## Al<sub>9</sub>Mn<sub>3</sub>Y<sub>2</sub> in Cmcm, no. 63
DFT (r2SCAN) results
magnetisation: 0.38 T
spin polarisation at Fermi level: -79 %

## CeRb<sub>2</sub>S<sub>6</sub>U<sub>2</sub> in C2/m, no. 12
r2SCAN+rVV10 results
magnetisation: 0.20 T
spin polarisation at Fermi level: 100 %

## L12 Pd<sub>3</sub>V
DFT (r2SCAN) results
magnetisation: 0.00 T
size of the spin polarisation at Fermi level: 0.00 %
lead of parallel spins over the best other order: -22 meV per magnetic atom

## MoS<sub>4</sub>V in P-6m2, no. 187
r2SCAN+rVV10 results
magnetisation: 0.10 T
spin polarisation at Fermi level: -56 %

## AlMoV<sub>2</sub> in Ama2, no. 40
DFT (r2SCAN) results
magnetisation: 0.20 T
spin polarisation at Fermi level: -44 %

## Br<sub>6</sub>IrK<sub>2</sub> in Fm-3m, no. 225
r2SCAN+rVV10 results
magnetisation: 0.044 T
spin polarisation at Fermi level: -99 %

## Cu<sub>3</sub>S<sub>4</sub>Ti in P-43m, no. 215
DFT (r2SCAN) results
magnetisation: 0.059 T
spin polarisation at Fermi level: -45 %

## Fe<sub>4</sub>GaTi<sub>5</sub> in P4/mmm, no. 123
DFT (r2SCAN) results
magnetisation: 0.16 T
spin polarisation at Fermi level: 6 %